Calculated properties

| Formula | Symmetry | Theory | Result |
|---|---|---|---|
| monoclinic Ag2GaSnSr | C2, No. 5 | r2SCAN+D3(BJ)-ATM | unit cell volume (Z = 2) 231.9 Å³; volume per atom 23.19 Å³ |
| koutekite (As2Cu5) | - | r2SCAN | cell volume V (Z = 4) 376.0 Å³; volume per atom 13.43 Å³ |
| rock-salt HgTe | - | LDA | cell volume (8 atoms) 209.7 Å³ |
| SrCO3 | Imm2 | HSE06 | volume of the unit cell (10 atoms) 138.8 Å³; volume per atom 13.88 Å³ |
| rhombohedral Al7As5Sb2 | R3m, No. 160 | HSE06 | unit cell volume (hexagonal axes) 1037 Å³; number of atoms in the cell 42 |
| tetragonal BaPtSi3 | I4mm, No. 107 | r2SCAN+D3(BJ) | unit cell volume 193.8 Å³; number of formula units Z 2 |
| monoclinic Na2Si2O5·10H2O | C2, No. 5 | r2SCAN+rVV10 | conventional cell volume (Z = 2) 624.8 Å³; volume per atom 8.010 Å³ |
| CuAu-ordered Ga0.5Al0.5N | P-4m2, No. 115 | LDA | unit cell volume 42.75 Å³; number of atoms in the cell 4 |
| monoclinic LiPS | P2_1/m, No. 11 | optPBE-vdW | conventional cell volume 115.4 Å³; number of atoms in the cell 6 |
| orthorhombic Al2Ti3Zn2 | Cmmm, No. 65 | r2SCAN | volume of the unit cell 217.6 Å³; number of atoms in the cell 14 |
| tetragonal NTa2Zr | P4/nmm, No. 129 | HSE06 | unit cell volume (8 atoms) 122.7 Å³ |
| trigonal HfS5SeTi2 | P3m1, No. 156 | optPBE-vdW | unit cell volume 194.3 Å³; number of formula units Z 1 |
| triclinic Ga4Sb4TeZn | P1, No. 1 | r2SCAN+rVV10 | unit cell volume 284.8 Å³; number of atoms in the cell 10 |
| monoclinic Al2As3Ga2Sb | Pm, No. 6 | PET-OMAD-S (machine-learned potential) | volume of the unit cell 193.4 Å³; number of atoms in the cell 8; volume per atom 24.18 Å³ |
| tetragonal Ag2S4SiZn | I-4, No. 82 | r2SCANh | cell volume (16 atoms) 332.5 Å³ |
| tetragonal AlP2Sb | P-4m2, No. 115 | PBEsol | cell volume (Z = 1) 97.70 Å³ |
| triclinic Pr2(C2O4)3·6H2O | P-1, No. 2 | r2SCAN+rVV10 | unit cell volume (38 atoms) 386.5 Å³ |
| In3Al2As5 | R-3m | MS1 | unit cell volume (hexagonal axes) 631.3 Å³; number of formula units Z 3; volume per atom 21.04 Å³ |
| rhombohedral GePb | R3m, No. 160 | MACE-MPA-0 (machine-learned potential) | cell volume V (hexagonal axes) 967.8 Å³; number of atoms in the cell 30; volume per atom 32.26 Å³ |
| IF7 | Pmn21 | r2SCAN+rVV10 | conventional cell volume 219.4 Å³; number of formula units Z 2 |
| inverse perovskite CInTi3 | - | r2SCAN | volume of the unit cell 75.78 Å³; number of atoms in the cell 5 |
| orthorhombic Al2InN6Sc3 | Pmm2, No. 25 | PBEsol | unit-cell volume (Z = 1) 126.6 Å³; volume per atom 10.55 Å³ |
| cubic CaNi4Y | F-43m, No. 216 | r2SCAN | volume of the conventional unit cell (Z = 4) 359.8 Å³; volume per atom 14.99 Å³ |
| GaBP2 | P3m1 | LDA | unit-cell volume 61.20 Å³; number of atoms in the cell 4 |
| orthorhombic KN2Ta | Cmce, No. 64 | r2SCAN | volume of the conventional unit cell 644.2 Å³; number of formula units Z 8 |
| monoclinic PSb2Te3 | Cm, No. 8 | rVV10 | unit cell volume 1520 Å³; number of formula units Z 8 |
| rhombohedral Cl6InNa3 | R3, No. 146 | PBEsol | cell volume (hexagonal axes, 30 atoms) 744.8 Å³ |
| orthorhombic Te4VZr | Pnma, No. 62 | r2SCAN+rVV10 | unit-cell volume 673.7 Å³; number of atoms in the cell 24 |
| hexagonal LiO4RbW | P6_3, No. 173 | B1WC | cell volume V 255.7 Å³; number of formula units Z 2; volume per atom 18.26 Å³ |
| trigonal Au2O4SnSr | P-3m1, No. 164 | WC | unit-cell volume 138.2 Å³; number of formula units Z 1; volume per atom 17.27 Å³ |
| monoclinic SSn3Te2 | Cm, No. 8 | PBEsol | cell volume V (12 atoms) 341.1 Å³ |
| monoclinic Br4Cl2NaRbTe | C2, No. 5 | LDA | unit cell volume 601.5 Å³; number of formula units Z 2 |